Na2LiSbSe4 in I-4 / PBEsol (remark: doubtful: it relaxed to a cell whose proportions differ from the given one's by over 8%) / cell volume (16 atoms) 426.1 Å³ / volume per atom 26.63 Å³
BiSbTe3 in Cm / PBE+D3(BJ) / conventional cell volume (10 atoms) 325.3 Å³
Au4TiLa2O2 in Cmcm / r2SCAN / unit cell volume (36 atoms) 693.0 Å³
C15 Laves phase Ir2Ce / r2SCAN / cell volume V 436.3 Å³ / number of formula units Z 8